DFT results

[r2SCAN] Ca2C2O6 [C2/m, no. 12]: electronic permittivity by r2SCAN = 2.82; vs measured: Ca2C2O6 (calcite, R-3c): electronic permittivity 2.182 (along c, extrapolated from visible refractive index, refractive index dispersion)
[r2SCAN] La2O(CN2)2 [C2/c], at 300 K: cubic forces at classical thermal displacements percent of harmonic = 15, four phonon percent of heat carrying phonons scattering = 9, tunnelling percent of conductivity = 8
[HSE06] TaMnO3F [P-1, no. 2]: sizes of the largest moments within atomic spheres (Mn) = 4.11 μB
[r2SCAN] Al3Tl2RbF12 [R-3m, no. 166]: electron mass (in the ab plane) = 1.0 m_e, electron mass (along c) = 18 m_e
[r2SCAN] ordered LaPt2Ga0.5Al1.5 [P-4m2, no. 115] (remark: elastically unstable): elastic constant (C11) = 162 GPa, elastic constant (C12) = 87.2 GPa, elastic constant (C13) = 119 GPa, elastic constant (C33) = 157 GPa, elastic constant (C44) = 40.6 GPa, elastic constant (C66) = -11.4 GPa
[r2SCAN] Ti8C3N4 [R-3m]: mean ε2 of the transitions between bands from 800 to 2500 nm = 31.7, mean absorption of a small sphere in water from 700 to 1350 nm = 6.0 μm² per μm³, mean absorption of a small sphere in water from 400 to 700 nm = 17.9 μm² per μm³
[PBEsol with spin–orbit coupling] Sc4SbTe3 [I4/mmm, no. 139]: electron phonon coupling lambda = 0.50, three lowest branches share of lambda = 21 %, superconducting temperature = 0.88 K, superconducting temperature anisotropic = 1.1 K, superconducting temperature by McMillan's formula = 1.1 K, superconducting temperature by Allen and Dynes formula = 1.1 K
[r²SCAN+D4] LaLuCu2O2Se2 [P4mm], -2.4% uniaxial strain along [100], other dimensions held: lowest optical phonon at the zone centre (negative if imaginary) = 56.64 cm⁻¹, mean electronic relative permittivity = 7.352, long-wavelength refractive index (mean over directions) = 2.712
[evGW0@r²SCAN] PbCsBr3 [R-3c, no. 167], -3% isotropic strain within the (0001) plane: calculated band gap = 3.12 eV
[r²SCAN+rVV10] orthorhombic V2B3(010) on a loellingite FeAs2(101) substrate (remark: this method failed a lab check: work of separation): work of separation = 4.11 J/m²
[r2SCAN] Zn2PaPuO8 [Cmmm]: site moments (Pu) = 1.03 μB
[r²SCAN+rVV10] SnCs3Sb3 [Cm, no. 8]: field gradient Vzz (Sn) = -15.3 ×10²¹ V/m², field gradient's asymmetry (Sn) = 0.40
[Eliashberg theory (on r²SCAN's linear response, with PBEsol's spin-orbit correction)] CuRh2Th [P4/mmm, no. 123]: Sommerfeld coefficient γ in r2SCAN, with any correction for spin-orbit coupling = 4.19 mJ/(mol K²), superconducting temperature by anisotropic Eliashberg theory in r2SCAN, with any correction for spin-orbit coupling = 0.0 K, electron-phonon coupling λ in r2SCAN, with any correction for spin-orbit coupling = 0.23, superconducting temperature by isotropic Eliashberg theory in r2SCAN, with any correction for spin-orbit coupling = 0.0 K, product of λ and the phonons' mean square energy = 45.6 meV², logarithmic mean energy of the phonons that couple in r2SCAN, with any correction for spin-orbit coupling = 12.6 meV
[r²SCAN+U] MnBiO3 [Pnma, no. 62]: vibrational free energy (50 K) = 52 meV/atom, vibrational free energy (100 K) = 50 meV/atom, vibrational free energy (200 K) = 37 meV/atom, vibrational free energy (298 K) = 16 meV/atom, vibrational free energy (600 K) = -88 meV/atom, vibrational free energy (1000 K) = -283 meV/atom
[r2SCAN] Pt3RhCa2 [R-3m, no. 166], point defect Au_Pt, 1-in-12 replacement: substitution energy = 0.73 eV
[r2SCAN] Cu2Pd3Sc2 [C2/m, no. 12]: plasma frequency = 3.86 eV, rms Fermi velocity = 4.29 ×10⁵ m/s, resistivity times mean free path = 15.2 ×10⁻¹⁶ Ω m², lowest plasma frequency = 3.45 eV, highest plasma frequency = 4.17 eV, resistivity times mean free path along best axis = 13.1 ×10⁻¹⁶ Ω m²
[r²SCAN+U+rVV10 shifted to the HSE06 gap] FeHgRb2Br6 [C2/m, no. 12]: refractive index at long wavelengths = 2.03, electronic permittivity = 4.13, refractive index at 589 nm = 2.19, birefringence at long wavelengths = 0.117, birefringence at 589 nm = 0.187, onset of direct absorption at 1 per μm = 2.56 eV
[r2SCAN] Be4Hf3LuGe4 [Fmm2, no. 42]: phonon-limited resistivity at 300 K along the best direction in r2SCAN = 14.85 μΩ cm, ratio of the highest to the lowest resistivity by direction in r2SCAN = 1.20, phonon-limited resistivity at 77 K by Ziman's formula in r2SCAN = 2.22 μΩ cm, rise of the phonon-limited resistivity with temperature at 300 K in r2SCAN = 0.389 % per K, Drude lifetime of the electrons at 300 K = 19.2 fs, plasma energy in r2SCAN = 3.93 eV
[r²SCAN+rVV10 with HSE06 band edges] Mg2TeSe [P3m1], Te vacancy, in the growth that favours it most (remark: further charges may be stable): formation energy with Fermi level at valence band top (charge +2) = -1.14 eV, formation energy with Fermi level at valence band top (charge +1) = 0.08 eV, formation energy with Fermi level at valence band top (charge 0) = 1.36 eV
[r²SCAN+rVV10 with HSE06 band edges] cubic K2PtCl6(100)/cubic RbCl(100) heterointerface: valence offset (film less substrate) = 0.935 eV, conduction offset (film less substrate) = -2.43 eV
[r²SCAN+rVV10] BiIn2Y [P4/mmm, no. 123]: plasma frequency = 6.73 eV, rms Fermi velocity = 10.4 ×10⁵ m/s, resistivity times mean free path = 11.9 ×10⁻¹⁶ Ω m², lowest plasma frequency = 6.51 eV, highest plasma frequency = 7.16 eV, resistivity times mean free path along best axis = 11.0 ×10⁻¹⁶ Ω m²
[PBEsol] AlIn2YN4 [I-4, no. 82]: shear modulus (Hill average) = 48.93 GPa, Young's modulus (Hill average) = 131.7 GPa, elastic constant C11 = 179.1 GPa, elastic constant C12 = 122.0 GPa, elastic constant C13 = 124.3 GPa
[r²SCAN+rVV10] ScLa3Te4 [Cmmm, no. 65]: field gradient Vzz (Sc) = -0.12 ×10²¹ V/m², field gradient's asymmetry (Sc) = 0.16, quadrupole coupling size (Sc) = 0.629 MHz, highest NQR line (Sc) = 0.134 MHz
[r²SCAN+U] NaCu4F8 [C2/m]: plasma frequency = 0.41 eV, rms Fermi velocity = 0.26 ×10⁵ m/s, resistivity times mean free path = 93.8 ×10⁻¹⁶ Ω m², lowest plasma frequency = 0.13 eV, highest plasma frequency = 0.62 eV, resistivity times mean free path along best axis = 49.2 ×10⁻¹⁶ Ω m²
[r2SCAN] Ga3Nb2Ge [C2/m, no. 12]: mean Bader charge (Nb) = 0.76 e, mean Bader charge (Ga) = -0.20 e, mean Bader charge (Ge) = -0.92 e
[r2SCAN] Zn2SrGe2 [P-3m1, no. 164]: energy of formation = -0.24 eV/atom
[r²SCAN with HSE06 band edges] B-Ta2O5 [C2/c, no. 15], point defect V_Ta, under the most favorable growth conditions for the defect: formation energy with Fermi level at valence band top (charge +1) = 6.04 eV, formation energy with Fermi level at valence band top (charge 0) = 6.96 eV, formation energy with Fermi level at valence band top (charge -1) = 8.71 eV, formation energy with Fermi level at valence band top (charge -2) = 10.91 eV, formation energy with Fermi level at valence band top (charge -4) = 16.04 eV, formation energy with Fermi level at valence band top (charge -5) = 17.84 eV
[r2SCAN] Pd3NiSb8 [R-3, no. 148]: resistivity times mean free path along worst axis = 32.6 ×10⁻¹⁶ Ω m²
[r²SCAN+U+rVV10] 1T-VCl2: electron mass (in the ab plane) = 4.8 m_e, electron mass (along c) = 14 m_e
[r2SCAN] Ba2SiN2 [Cmce, no. 64], at a temperature of 300 K: cubic forces at classical thermal displacements percent of harmonic = 22, four phonon percent of heat carrying phonons scattering = 12, tunnelling percent of conductivity = 14
[r2SCAN] RuBaTeO6 [P312, no. 149]: mean spins with what they induce (Ru) = 2 μB
[Stillinger-Weber (force field)] HgZn2SSe2 [Cm], (010) surface, 8.0 Å film: surface energy = 0.83 J/m2